First-principles data

compound; symmetry; theory; volume of the unit cell (Z = 4) [Å³]
LiNi2Ga; Fm-3m; r2SCAN meta-GGA; 178.4